Calculations on Pd4Se3S5 (P3m1) with r²SCAN+D3(BJ) yield a unit cell volume of 218.5 Å³ and a number of formula units Z of 1.

With hybrid DFT (HSE06), we obtain for L12 PdNi3 a unit cell volume (4 atoms) of 51.01 Å³.

With PET-OMAD-S (machine-learned potential), we obtain for InMo3Te3 (P63/m) a unit cell volume (14 atoms) of 345.8 Å³ and a volume per atom of 24.70 Å³.

Calculations on ReGdB4 (Pbam) with PBE+U yield a unit cell volume (Z = 4) of 254.2 Å³.

With optB88-vdW, we obtain for In2AlAs2Sb (P-3m1) a unit cell volume (6 atoms) of 146.3 Å³.

Calculations on InNiZr2 (P4/mmm) with DFT-PBEsol yield a unit cell volume (Z = 1) of 73.86 Å³.

With DFT (r2SCAN), we obtain for fcc Al a unit cell volume (4 atoms) of 63.48 Å³.

Calculations on Cd8S5SeTe2 (Pmm2) with SevenNet-0 (machine-learned potential) yield a unit cell volume of 463.4 Å³, a number of atoms in the cell of 16 and a volume per atom of 28.96 Å³.

Calculations on MgHg3Te4 (P-43m) with LAK yield a unit cell volume of 296.5 Å³ and a number of formula units Z of 1.

Calculations on Na3As (Fm-3m) with DFT (r2SCAN) yield a unit cell volume (Z = 4) of 355.5 Å³.

Calculations on osbornite (TiN) with MACE-MPA-0 (machine-learned potential) yield a unit cell volume (Z = 4) of 76.22 Å³.

Calculations on Ga4InP2Sb3 (R3m) with PET-MAD-S 1.6 (machine-learned potential) yield a unit cell volume (hexagonal axes) of 793.7 Å³, a number of formula units Z of 3 and a volume per atom of 26.46 Å³.